crystal	symmetry	functional	E_form [eV per atom]
YZrIn2	No. 47	r2SCAN	-0.48
K2Li(SCN)3	No. 33	r2SCAN	-0.52
Nb2S	No. 129	HSE06+D3(BJ)	-0.89
Ni3PtO5	No. 12	r²SCAN+U	-0.98